Computed values

| Crystal | Symmetry | observed | Functional | Remark | Energy of formation [eV per atom] |
|---|---|---|---|---|---|
| RaS | Fm-3m, cubic | - | r²SCAN | - | -2.27 |
| CoCrSi | Pnma, orthorhombic | - | r²SCAN | - | -0.38 |
| AgAl4Ni7Ti4 | P-43m, cubic | - | r2SCAN+rVV10 | - | -0.54 |
| Sc3RuPt2 | P-3m1 | - | r²SCAN | - | -1.10 |
| InZr4S8 | F-43m | - | r²SCAN | - | -1.61 |
| CI2Sc2 | P-3m1, trigonal | - | LDA | doubtful: it includes the strain energy of another functional's geometry | -1.20 |
| In2O3 | Pnma, orthorhombic | In2O3 (bixbyite, Ia-3): formation enthalpy = -926 kJ/mol | r²SCAN | - | -1.63 |
| CuLuRbTe3 | Cmcm, orthorhombic | - | r2SCAN+rVV10 | - | -1.04 |